{"formula": "Zr2TaRu6Sn3", "sg": "Cmmm", "xc": "r²SCAN", "unit cell volume [Å³]": 399.1, "number of formula units Z": 2}
{"formula": "Eu3NbO6", "sg": "P21/c", "xc": "r²SCAN", "unit cell volume (20 atoms) [Å³]": 286.0}
{"formula": "rock-salt HNa", "xc": "optB88-vdW", "cell volume (Z = 4) [Å³]": 110.0}
{"formula": "BaHMgP", "sg": "P63mc", "xc": "GGA-PBEsol", "volume of the unit cell [Å³]": 179.0, "number of atoms in the cell": 8}
{"formula": "NW", "sg": "C2/m", "xc": "PET-OMAD-S (machine-learned potential)", "remark": "doubtful", "conventional cell volume [Å³]": 92.39, "number of atoms in the cell": 8}
{"formula": "Cu7Pt5", "sg": "Cmmm", "xc": "r²SCAN", "conventional cell volume [Å³]": 318.8, "number of atoms in the cell": 24, "volume per atom [Å³]": 13.28}
{"formula": "B2HfW", "sg": "Amm2", "xc": "r²SCAN", "volume of the conventional unit cell [Å³]": 90.96, "number of atoms in the cell": 8}
{"formula": "CuMo3", "sg": "Pm-3n", "xc": "GGA-PBEsol", "cell volume V [Å³]": 115.0, "number of atoms in the cell": 8}
{"formula": "A15 Cr3Rh", "sg": "Pm-3n", "xc": "MS1", "unit cell volume (Z = 2) [Å³]": 95.68}
{"formula": "MnN3Sr3", "sg": "P63/m", "xc": "r²SCAN", "volume of the conventional unit cell (14 atoms) [Å³]": 266.1}
{"formula": "InTe5Y6", "sg": "C2/m", "xc": "r²SCAN+rVV10", "cell volume V [Å³]": 702.0, "number of atoms in the cell": 24}
{"formula": "ordered LiTa0.5Nb0.5O3", "sg": "R3", "xc": "PET-OMAD-S (machine-learned potential)", "conventional cell volume (hexagonal axes) [Å³]": 315.0, "number of atoms in the cell": 30}
{"formula": "Sr4Ca3Zn2", "sg": "C2/m", "xc": "r²SCAN", "conventional cell volume [Å³]": 751.5, "number of formula units Z": 2}
{"formula": "BNaO7P2", "sg": "Pcca", "xc": "r²SCAN", "unit cell volume (Z = 4) [Å³]": 621.7}
{"formula": "LiMg4PdAu2", "sg": "R-3m", "xc": "r²SCAN", "unit cell volume (hexagonal axes, Z = 3) [Å³]": 407.3}
{"formula": "Mo", "sg": "Im-3m", "xc": "PBEsol+SOC", "unit cell volume (2 atoms) [Å³]": 30.65, "volume per atom [Å³]": 15.33}